Calculated properties

compound, method, remark, effective workfunction Φ_eff [eV]
"crystalline W3HfN4/a-HfO2 stack, with 4.5 interfacial O atoms per nm²", r2SCAN meta-GGA, a learned potential made the glass; this method failed its lab check, 4.498
W/a-HfSiO4 stack, r2SCAN meta-GGA, a learned potential made the glass; this method failed a lab check: effective work function on HfO₂, 4.29
ReTi on amorphous Al2O3, r2SCAN meta-GGA, a learned potential made the glass; this method failed a lab check: effective work function on HfO₂, 3.901
crystalline MoTaC2 on amorphous Al2O3 with 4.5 O/nm² between them, r2SCAN meta-GGA, a learned potential made the glass; this method failed its lab check, 4.640
IrMg/a-Al2O3 stack, r2SCAN meta-GGA, a learned potential made the glass; this method failed a lab check: effective work function on HfO₂, 3.42
crystalline Cu3Ta on amorphous HfO2 with 4.5 O/nm² between them, r2SCAN meta-GGA, a learned potential made the glass; this method failed its lab check, 4.243
Mg3Ca/a-HfO2 stack, r2SCAN meta-GGA, a learned potential made the glass; this method failed a lab check: effective work function on HfO₂, 3.269
crystalline NbTa on amorphous ZrO2, r2SCAN meta-GGA, a learned potential made the glass; this method failed its lab check, 3.605
Mo3W/a-ZrO2 stack, r2SCAN meta-GGA, a learned potential made the glass; this method failed a lab check: effective work function on HfO₂, 3.983
Tl3Hf/a-Al2O3 stack, r2SCAN meta-GGA, a learned potential made the glass; this method failed a lab check: effective work function on HfO₂, 4.05
SbSn/a-Al2O3 stack, r2SCAN meta-GGA, a learned potential made the glass; this method failed a lab check: effective work function on HfO₂, 4.26
"largely disordered Be3Ti/a-Al2O3 stack, with 7 interfacial O atoms per nm²", r2SCAN meta-GGA, a learned potential made the glass; this method failed its lab check, 3.761
NiPd on amorphous HfO2, r2SCAN meta-GGA, a learned potential made the glass; this method failed a lab check: effective work function on HfO₂, 4.624
HfIr/a-Al2O3 stack, r2SCAN meta-GGA, a learned potential made the glass; this method failed a lab check: effective work function on HfO₂, 4.090
"crystalline Pt/a-HfSiO4 stack, with 7 interfacial O atoms per nm²", r2SCAN meta-GGA, a learned potential made the glass; this method failed its lab check, 6.941
Ru3Ga/a-HfO2 stack, r2SCAN meta-GGA, a learned potential made the glass; this method failed a lab check: effective work function on HfO₂, 4.322